Br$_3$H$_3$NSc (P$\bar{1}$, #2), valence-band holes by HSE06 + spin-orbit coupling → highest power factor over relaxation time (300 K) 6.7 ×10¹⁰ W/(m K² s), highest power factor over relaxation time (600 K) 11 ×10¹⁰ W/(m K² s), highest power factor over relaxation time (900 K) 14 ×10¹⁰ W/(m K² s)
O$_2$Te (C2/c, #15), valence-band holes by r²SCAN + spin-orbit coupling → highest power factor over relaxation time (300 K) 6.0 ×10¹⁰ W/(m K² s), highest power factor over relaxation time (600 K) 17 ×10¹⁰ W/(m K² s), highest power factor over relaxation time (900 K) 33 ×10¹⁰ W/(m K² s)
SiSeS (C2/m), electrons by r²SCAN + spin-orbit coupling → highest power factor over relaxation time (300 K) 6.7 ×10¹⁰ W/(m K² s), highest power factor over relaxation time (600 K) 17 ×10¹⁰ W/(m K² s), highest power factor over relaxation time (900 K) 32 ×10¹⁰ W/(m K² s)
HfO$_{12}$Sr$_4$Ti$_3$ (Cmmm, #65), valence-band holes by HSE06 + spin-orbit coupling → highest power factor over relaxation time (300 K) 27 ×10¹⁰ W/(m K² s), highest power factor over relaxation time (600 K) 54 ×10¹⁰ W/(m K² s), highest power factor over relaxation time (900 K) 72 ×10¹⁰ W/(m K² s)
orthorhombic perovskite InO$_3$Y, mobile electrons by HSE06 + spin-orbit coupling → highest power factor over relaxation time (600 K) 7.1 ×10¹⁰ W/(m K² s), highest power factor over relaxation time (900 K) 13 ×10¹⁰ W/(m K² s)
As$_2$Hf (Pnma, #62), valence-band holes by r²SCAN + spin-orbit coupling (remark: The undoped crystal's own electrons and holes change the coefficient by 10 μV/K or more up to 10²⁰ per cm³ at 300 K, up to 10²⁰ at 600 K and up to 10²¹ at 900 K, and the second set's often at heavier doping and lower temperature too. Those values, of which some even have their sign reversed, hang on the overlap, and on giving electrons and holes the same relaxation time. r2SCAN can close a real gap) → highest power factor over relaxation time (300 K) 2.6 ×10¹⁰ W/(m K² s), highest power factor over relaxation time (600 K) 7.3 ×10¹⁰ W/(m K² s), highest power factor over relaxation time (900 K) 12 ×10¹⁰ W/(m K² s)
C$_6$H$_{10}$N$_3$O$_6$PZn (P$\bar{1}$, #2), valence-band holes by HSE06 + spin-orbit coupling (remark: The holes are so heavy that they may hop rather than move in bands, which the calculation assumes) → highest power factor over relaxation time (300 K) 2.1 ×10¹⁰ W/(m K² s), highest power factor over relaxation time (600 K) 1.6 ×10¹⁰ W/(m K² s), highest power factor over relaxation time (900 K) 1.3 ×10¹⁰ W/(m K² s)
FeNbP (Pnma, #62), mobile electrons by r²SCAN + spin-orbit coupling (remark: The undoped crystal's own electrons and holes change the coefficient by 10 μV/K or more up to 10²¹ per cm³ at 300 K, up to 10²¹ at 600 K and up to 10²¹ at 900 K, and the second set's often at heavier doping and lower temperature too. Those values, of which some even have their sign reversed, hang on the overlap, and on giving electrons and holes the same relaxation time. r2SCAN can close a real gap) → highest power factor over relaxation time (300 K) 0.10 ×10¹⁰ W/(m K² s), highest power factor over relaxation time (600 K) 0.082 ×10¹⁰ W/(m K² s), highest power factor over relaxation time (900 K) 0.028 ×10¹⁰ W/(m K² s)